Compound & Space group & Case & Functional & Z(E$_{F}$) from r2SCAN-based G0W0 & Fermi-level band narrowing in r2SCAN-based single-shot GW [%] & Occupied quasiparticle bandwidth from one-shot GW on r2SCAN [eV] \\
\hline
monoclinic Sr$_{2}$PbSbO$_{6}$ & P2$_{1}$/c, no. 14 & start: r²SCAN & G0W0 from r2SCAN & 0.58 & -11 & 1.16 \\